First-principles data

When LiVOsSn [#216] is calculated with DFT (r2SCAN), the unit-cell volume (16 atoms) is 236.4 Å³ and the volume per atom is 14.77 Å³.
We ran DFT-PBE on In2Ga5AlN8 [#8] and found that its unit-cell volume is 408.3 Å³ and its number of formula units Z is 2.
We ran PET-MAD-S 1.6+D3(BJ) (machine-learned potential) on HfSSe [#12] and found that its unit-cell volume (12 atoms) is 288.9 Å³.
When K3TaTe4 [#36] is calculated with DFT-PBE, the unit-cell volume is 1314 Å³ and the number of atoms in the cell is 32.
When AuNi2 [#71] is calculated with EAM (force field), the unit-cell volume (6 atoms) is 77.91 Å³.
We ran DFT (r2SCAN) on SrFeIrO6 [#5] and found that its unit-cell volume is 244.1 Å³ and its number of atoms in the cell is 18.
We ran MACE-MPA-0+D3(BJ) (machine-learned potential) on CaC2-type SrC2 and found that its unit-cell volume is 111.0 Å³ and its number of formula units Z is 2.
We ran DFT (r2SCAN) on Zr2TiNi2 [#58] and found that its unit-cell volume (20 atoms) is 336.4 Å³ and its volume per atom is 16.82 Å³.
When Mg2Co12P7 [#174] is calculated with DFT (r2SCAN), the unit-cell volume (Z = 1) is 235.8 Å³ and the volume per atom is 11.23 Å³.
We ran DFT-PBEsol on Hf5TiS6 [#189] and found that its unit-cell volume (Z = 1) is 195.6 Å³ and its volume per atom is 16.30 Å³.
When Al3AsS3 [#160] is calculated with PET-OMat-S (machine-learned potential), the unit-cell volume (hexagonal axes) is 444.4 Å³ and the number of formula units Z is 3.
We ran DFT (r2SCAN) on K2InBi [P41] and found that its unit-cell volume is 662.4 Å³ and its number of atoms in the cell is 16.
When TaVMo2 [#225] is calculated with DFT (r2SCAN), the unit-cell volume is 248.2 Å³ and the number of formula units Z is 4.
When olivine-type Mg2SnSe4 is calculated with r²SCANh, the unit-cell volume is 706.2 Å³ and the number of atoms in the cell is 28.
When Ta3Cr [#71] is calculated with MACE-MPA-0 (machine-learned potential), the unit-cell volume is 131.7 Å³ and the number of formula units Z is 2.
When YPtSn3 [#65] is calculated with DFT (r2SCAN), the unit-cell volume is 496.8 Å³, the number of atoms in the cell is 20 and the volume per atom is 24.84 Å³.
When Hf4PdHg [#123] is calculated with DFT-PBEsol, the unit-cell volume (Z = 1) is 119.5 Å³.
When CsBSe3 [#14] is calculated with AM05, the unit-cell volume is 604.6 Å³ and the number of atoms in the cell is 20.
When Ta3WSiB4 [#59] is calculated with DFT (r2SCAN), the unit-cell volume is 200.3 Å³ and the number of atoms in the cell is 18.
We ran DFT (r2SCAN) on SrScPt2Ga2 [#164] and found that its unit-cell volume is 124.0 Å³ and its number of atoms in the cell is 6.
We ran LAK on MgTaNi2 [#123] and found that its unit-cell volume is 61.31 Å³ and its number of atoms in the cell is 4.
We ran MS-PBEl on Cu4CdSn3Bi4 [#215] and found that its unit-cell volume (Z = 1) is 283.7 Å³.
When YBCO (Ba2YCu3O7) is calculated with DFT-PBEsol, the unit-cell volume is 168.0 Å³ and the number of formula units Z is 1.
When Zn6SSe5 [C2/m] is calculated with PET-OMat-S (machine-learned potential), the unit-cell volume is 458.2 Å³ and the number of atoms in the cell is 24.
When Pb2ScNbO6 [#38] is calculated with LDA+U, the unit-cell volume is 267.9 Å³, the number of formula units Z is 2 and the volume per atom is 13.39 Å³.
When Rb3Cu2InF9 [#12] is calculated with r²SCAN+U, the unit-cell volume (30 atoms) is 453.0 Å³.
When NaCu3ZrTeSeS2 [Cm] is calculated with SevenNet-l3i5 (machine-learned potential), the unit-cell volume is 409.2 Å³, the number of atoms in the cell is 18 and the volume per atom is 22.73 Å³.
We ran r²SCAN+U on AgNiCl3 [R3c] and found that its unit-cell volume (hexagonal axes) is 601.8 Å³ and its number of atoms in the cell is 30.
When AgAuGe2Se2S4 [Cm] is calculated with BEEF-vdW, the unit-cell volume (Z = 2) is 533.5 Å³.
When Al4P3Sb [Amm2] is calculated with optPBE-vdW, the unit-cell volume is 370.2 Å³, the number of atoms in the cell is 16 and the volume per atom is 23.14 Å³.
When alpha-quartz BeF2 [P3121] is calculated with DFT-PBE, the unit-cell volume is 107.8 Å³ and the number of formula units Z is 3.
When CsZnH3 [#221] is calculated with DFT (r2SCAN), the unit-cell volume (Z = 1) is 68.55 Å³.